Computed values

Task: estimate the r2SCAN result for Cu in an interstitial position in Cr2Zr2TiO12 (space group Pbcn, no. 60).
Answer: Cu binding energy (one added atom) 0.00 eV, relaxation volume of one Cu interstitial -2.7 Å^3 and difference in total cell magnetic moment (with minus without one interstitial Cu atom) 1 Bohr magnetons